Simulation summary

Ca<sub>4</sub>MnF<sub>10</sub> in #166 by r2SCAN+U → vibrational contribution to the entropy at 50 K 16 J/(mol K), vibrational contribution to the entropy at 100 K 78 J/(mol K), vibrational contribution to the entropy at 200 K 230 J/(mol K), vibrational contribution to the entropy at 298 K 352 J/(mol K), vibrational contribution to the entropy at 600 K 596 J/(mol K), vibrational contribution to the entropy at 1000 K 782 J/(mol K)
Co21Ga2B6 in Fm-3m by r2SCAN meta-GGA → vibrational contribution to the entropy at 50 K 41 J/(mol K), vibrational contribution to the entropy at 100 K 177 J/(mol K), vibrational contribution to the entropy at 200 K 473 J/(mol K), vibrational contribution to the entropy at 298 K 705 J/(mol K), vibrational contribution to the entropy at 600 K 1166 J/(mol K), vibrational contribution to the entropy at 1000 K 1525 J/(mol K)
LiNbO3-type LiOsO<sub>3</sub> by r2SCAN meta-GGA → vibrational contribution to the entropy at 50 K 3.5 J/(mol K), vibrational contribution to the entropy at 100 K 16.0 J/(mol K), vibrational contribution to the entropy at 200 K 51.0 J/(mol K), vibrational contribution to the entropy at 298 K 83.5 J/(mol K), vibrational contribution to the entropy at 600 K 157.0 J/(mol K), vibrational contribution to the entropy at 1000 K 217.5 J/(mol K)
Y3Ga5O12 in Ia-3d by r2SCAN meta-GGA → vibrational contribution to the entropy at 50 K 14 J/(mol K), vibrational contribution to the entropy at 100 K 74 J/(mol K), vibrational contribution to the entropy at 200 K 226 J/(mol K), vibrational contribution to the entropy at 298 K 362 J/(mol K), vibrational contribution to the entropy at 600 K 660 J/(mol K), vibrational contribution to the entropy at 1000 K 902 J/(mol K)
SrFe<sub>2</sub>(SeO<sub>3</sub>)<sub>4</sub> in #10 by r2SCAN+U → vibrational contribution to the entropy at 50 K 34 J/(mol K), vibrational contribution to the entropy at 100 K 116 J/(mol K), vibrational contribution to the entropy at 200 K 279 J/(mol K), vibrational contribution to the entropy at 298 K 410 J/(mol K), vibrational contribution to the entropy at 600 K 694 J/(mol K), vibrational contribution to the entropy at 1000 K 923 J/(mol K)
MgNiPdF<sub>6</sub> in #102 by r2SCAN+U → vibrational contribution to the entropy at 50 K 11.7 J/(mol K), vibrational contribution to the entropy at 100 K 49.5 J/(mol K), vibrational contribution to the entropy at 200 K 134.1 J/(mol K), vibrational contribution to the entropy at 298 K 203.4 J/(mol K), vibrational contribution to the entropy at 600 K 346.5 J/(mol K), vibrational contribution to the entropy at 1000 K 458.1 J/(mol K)
monoclinic MnSb<sub>2</sub>S<sub>4</sub> by r2SCAN+rVV10 → vibrational contribution to the entropy at 50 K 32.2 J/(mol K), vibrational contribution to the entropy at 100 K 87.5 J/(mol K), vibrational contribution to the entropy at 200 K 178.5 J/(mol K), vibrational contribution to the entropy at 298 K 241.5 J/(mol K), vibrational contribution to the entropy at 600 K 359.1 J/(mol K), vibrational contribution to the entropy at 1000 K 447.3 J/(mol K)
BaTiOF4 in Pbcm by r2SCAN meta-GGA → vibrational contribution to the entropy at 50 K 18.2 J/(mol K), vibrational contribution to the entropy at 100 K 55.3 J/(mol K), vibrational contribution to the entropy at 200 K 123.9 J/(mol K), vibrational contribution to the entropy at 298 K 177.8 J/(mol K), vibrational contribution to the entropy at 600 K 287.7 J/(mol K), vibrational contribution to the entropy at 1000 K 373.8 J/(mol K)
Ba<sub>3</sub>TaAs<sub>3</sub>O in #62 by r2SCAN+rVV10 → vibrational contribution to the entropy at 50 K 52.8 J/(mol K), vibrational contribution to the entropy at 100 K 132.0 J/(mol K), vibrational contribution to the entropy at 200 K 242.4 J/(mol K), vibrational contribution to the entropy at 298 K 314.4 J/(mol K), vibrational contribution to the entropy at 600 K 448.8 J/(mol K), vibrational contribution to the entropy at 1000 K 548.8 J/(mol K)
Zr2Pt2AlBi in I-42d by r2SCAN meta-GGA → vibrational contribution to the entropy at 50 K 22.2 J/(mol K), vibrational contribution to the entropy at 100 K 71.4 J/(mol K), vibrational contribution to the entropy at 200 K 152.4 J/(mol K), vibrational contribution to the entropy at 298 K 207.6 J/(mol K), vibrational contribution to the entropy at 600 K 309.0 J/(mol K), vibrational contribution to the entropy at 1000 K 384.6 J/(mol K)
BaGeTeO6 in P312 by r2SCAN meta-GGA → vibrational contribution to the entropy at 50 K 16.2 J/(mol K), vibrational contribution to the entropy at 100 K 48.6 J/(mol K), vibrational contribution to the entropy at 200 K 115.2 J/(mol K), vibrational contribution to the entropy at 298 K 173.7 J/(mol K), vibrational contribution to the entropy at 600 K 305.1 J/(mol K), vibrational contribution to the entropy at 1000 K 413.1 J/(mol K)
Mn<sub>2</sub>CoGe in #44 by r2SCAN meta-GGA → vibrational contribution to the entropy at 50 K 8.4 J/(mol K), vibrational contribution to the entropy at 100 K 36.4 J/(mol K), vibrational contribution to the entropy at 200 K 88.0 J/(mol K), vibrational contribution to the entropy at 298 K 124.0 J/(mol K), vibrational contribution to the entropy at 600 K 191.2 J/(mol K), vibrational contribution to the entropy at 1000 K 241.6 J/(mol K)
Cu<sub>2</sub>MnSnTe<sub>4</sub> in #121 by r2SCAN+rVV10 → vibrational contribution to the entropy at 50 K 60.8 J/(mol K), vibrational contribution to the entropy at 100 K 144.8 J/(mol K), vibrational contribution to the entropy at 200 K 263.2 J/(mol K), vibrational contribution to the entropy at 298 K 338.4 J/(mol K), vibrational contribution to the entropy at 600 K 475.2 J/(mol K), vibrational contribution to the entropy at 1000 K 576.8 J/(mol K)
ZnO in #216 by r2SCAN meta-GGA → vibrational contribution to the entropy at 50 K 3.6 J/(mol K), vibrational contribution to the entropy at 100 K 12.4 J/(mol K), vibrational contribution to the entropy at 200 K 29.8 J/(mol K), vibrational contribution to the entropy at 298 K 44.2 J/(mol K), vibrational contribution to the entropy at 600 K 75.0 J/(mol K), vibrational contribution to the entropy at 1000 K 99.4 J/(mol K); vs experiment: ZnO (P63mc): standard entropy = 43.64 J/(mol K) (single crystal, 298.15 K, calorimetry)
CuIn3Sb2Te2 in P-4m2 by r2SCAN+rVV10 → vibrational contribution to the entropy at 50 K 66.4 J/(mol K), vibrational contribution to the entropy at 100 K 153.6 J/(mol K), vibrational contribution to the entropy at 200 K 273.6 J/(mol K), vibrational contribution to the entropy at 298 K 349.6 J/(mol K), vibrational contribution to the entropy at 600 K 486.4 J/(mol K), vibrational contribution to the entropy at 1000 K 588.0 J/(mol K)
CuSeO<sub>4</sub> in #15 by r2SCAN meta-GGA → vibrational contribution to the entropy at 50 K 12.6 J/(mol K), vibrational contribution to the entropy at 100 K 36.6 J/(mol K), vibrational contribution to the entropy at 200 K 83.4 J/(mol K), vibrational contribution to the entropy at 298 K 122.4 J/(mol K), vibrational contribution to the entropy at 600 K 208.8 J/(mol K), vibrational contribution to the entropy at 1000 K 280.2 J/(mol K)
Mg2GeI6 in P-31m by r2SCAN+rVV10 → vibrational contribution to the entropy at 50 K 81.9 J/(mol K), vibrational contribution to the entropy at 100 K 188.1 J/(mol K), vibrational contribution to the entropy at 200 K 325.8 J/(mol K), vibrational contribution to the entropy at 298 K 411.3 J/(mol K), vibrational contribution to the entropy at 600 K 566.1 J/(mol K), vibrational contribution to the entropy at 1000 K 680.4 J/(mol K)
LiAlB2O5 in C2/c by r2SCAN meta-GGA → vibrational contribution to the entropy at 50 K 7.2 J/(mol K), vibrational contribution to the entropy at 100 K 28.8 J/(mol K), vibrational contribution to the entropy at 200 K 77.4 J/(mol K), vibrational contribution to the entropy at 298 K 122.4 J/(mol K), vibrational contribution to the entropy at 600 K 233.1 J/(mol K), vibrational contribution to the entropy at 1000 K 333.0 J/(mol K)
Ca<sub>4</sub>Ta<sub>6</sub>O<sub>19</sub> in #197 by r2SCAN meta-GGA → vibrational contribution to the entropy at 50 K 67 J/(mol K), vibrational contribution to the entropy at 100 K 186 J/(mol K), vibrational contribution to the entropy at 200 K 423 J/(mol K), vibrational contribution to the entropy at 298 K 624 J/(mol K), vibrational contribution to the entropy at 600 K 1058 J/(mol K), vibrational contribution to the entropy at 1000 K 1409 J/(mol K)
P<sub>2</sub>S<sub>7</sub> in #14 by r2SCAN+rVV10 → vibrational contribution to the entropy at 50 K 35.1 J/(mol K), vibrational contribution to the entropy at 100 K 87.3 J/(mol K), vibrational contribution to the entropy at 200 K 177.3 J/(mol K), vibrational contribution to the entropy at 298 K 246.6 J/(mol K), vibrational contribution to the entropy at 600 K 387.9 J/(mol K), vibrational contribution to the entropy at 1000 K 498.6 J/(mol K)
GeSiAsP in #156 by r2SCAN+rVV10 → vibrational contribution to the entropy at 50 K 10.4 J/(mol K), vibrational contribution to the entropy at 100 K 32.0 J/(mol K), vibrational contribution to the entropy at 200 K 73.6 J/(mol K), vibrational contribution to the entropy at 298 K 106.4 J/(mol K), vibrational contribution to the entropy at 600 K 170.8 J/(mol K), vibrational contribution to the entropy at 1000 K 220.8 J/(mol K)
Ba<sub>2</sub>MgAs<sub>2</sub> in #36 by r2SCAN+rVV10 → vibrational contribution to the entropy at 50 K 30.0 J/(mol K), vibrational contribution to the entropy at 100 K 81.5 J/(mol K), vibrational contribution to the entropy at 200 K 154.5 J/(mol K), vibrational contribution to the entropy at 298 K 201.5 J/(mol K), vibrational contribution to the entropy at 600 K 287.0 J/(mol K), vibrational contribution to the entropy at 1000 K 350.0 J/(mol K)
Sn<sub>2</sub>MoF<sub>8</sub> in #2 by r2SCAN+U+rVV10 → vibrational contribution to the entropy at 50 K 44 J/(mol K), vibrational contribution to the entropy at 100 K 117 J/(mol K), vibrational contribution to the entropy at 200 K 239 J/(mol K), vibrational contribution to the entropy at 298 K 328 J/(mol K), vibrational contribution to the entropy at 600 K 505 J/(mol K), vibrational contribution to the entropy at 1000 K 642 J/(mol K)
La2NiRuO6 in P21/c by r2SCAN+U → vibrational contribution to the entropy at 50 K 16 J/(mol K), vibrational contribution to the entropy at 100 K 58 J/(mol K), vibrational contribution to the entropy at 200 K 149 J/(mol K), vibrational contribution to the entropy at 298 K 224 J/(mol K), vibrational contribution to the entropy at 600 K 381 J/(mol K), vibrational contribution to the entropy at 1000 K 504 J/(mol K)
Na<sub>3</sub>AgS<sub>2</sub> in #72 by r2SCAN meta-GGA → vibrational contribution to the entropy at 50 K 27.6 J/(mol K), vibrational contribution to the entropy at 100 K 75.6 J/(mol K), vibrational contribution to the entropy at 200 K 154.8 J/(mol K), vibrational contribution to the entropy at 298 K 208.8 J/(mol K), vibrational contribution to the entropy at 600 K 310.2 J/(mol K), vibrational contribution to the entropy at 1000 K 385.8 J/(mol K)
La<sub>3</sub>Os<sub>2</sub>O<sub>10</sub> in #12 by r2SCAN meta-GGA → vibrational contribution to the entropy at 50 K 28 J/(mol K), vibrational contribution to the entropy at 100 K 93 J/(mol K), vibrational contribution to the entropy at 200 K 219 J/(mol K), vibrational contribution to the entropy at 298 K 326 J/(mol K), vibrational contribution to the entropy at 600 K 554 J/(mol K), vibrational contribution to the entropy at 1000 K 736 J/(mol K)
LiSr<sub>3</sub>IrO<sub>6</sub> in #15 by r2SCAN meta-GGA → vibrational contribution to the entropy at 50 K 16 J/(mol K), vibrational contribution to the entropy at 100 K 66 J/(mol K), vibrational contribution to the entropy at 200 K 170 J/(mol K), vibrational contribution to the entropy at 298 K 254 J/(mol K), vibrational contribution to the entropy at 600 K 426 J/(mol K), vibrational contribution to the entropy at 1000 K 561 J/(mol K)
BaSr2F6 in I4/mmm by r2SCAN meta-GGA → vibrational contribution to the entropy at 50 K 18.9 J/(mol K), vibrational contribution to the entropy at 100 K 72.9 J/(mol K), vibrational contribution to the entropy at 200 K 180.9 J/(mol K), vibrational contribution to the entropy at 298 K 259.2 J/(mol K), vibrational contribution to the entropy at 600 K 408.6 J/(mol K), vibrational contribution to the entropy at 1000 K 522.0 J/(mol K)
TaF<sub>5</sub> in #12 by r2SCAN+rVV10 → vibrational contribution to the entropy at 50 K 18.6 J/(mol K), vibrational contribution to the entropy at 100 K 52.8 J/(mol K), vibrational contribution to the entropy at 200 K 112.2 J/(mol K), vibrational contribution to the entropy at 298 K 157.2 J/(mol K), vibrational contribution to the entropy at 600 K 249.0 J/(mol K), vibrational contribution to the entropy at 1000 K 322.2 J/(mol K); vs experiment: standard entropy = 170 J/(mol K) (monoclinic)
Sc<sub>2</sub>HfS<sub>5</sub> in #63 by r2SCAN meta-GGA → vibrational contribution to the entropy at 50 K 27.2 J/(mol K), vibrational contribution to the entropy at 100 K 76.8 J/(mol K), vibrational contribution to the entropy at 200 K 169.6 J/(mol K), vibrational contribution to the entropy at 298 K 238.4 J/(mol K), vibrational contribution to the entropy at 600 K 370.4 J/(mol K), vibrational contribution to the entropy at 1000 K 470.4 J/(mol K)
TlZrF5 in P21/c by r2SCAN meta-GGA → vibrational contribution to the entropy at 50 K 38.5 J/(mol K), vibrational contribution to the entropy at 100 K 81.9 J/(mol K), vibrational contribution to the entropy at 200 K 156.1 J/(mol K), vibrational contribution to the entropy at 298 K 212.1 J/(mol K), vibrational contribution to the entropy at 600 K 324.8 J/(mol K), vibrational contribution to the entropy at 1000 K 411.6 J/(mol K)
CsK<sub>2</sub>Sb in #225 by r2SCAN+rVV10 → vibrational contribution to the entropy at 50 K 50.4 J/(mol K), vibrational contribution to the entropy at 100 K 104.4 J/(mol K), vibrational contribution to the entropy at 200 K 169.2 J/(mol K), vibrational contribution to the entropy at 298 K 208.4 J/(mol K), vibrational contribution to the entropy at 600 K 277.6 J/(mol K), vibrational contribution to the entropy at 1000 K 328.4 J/(mol K)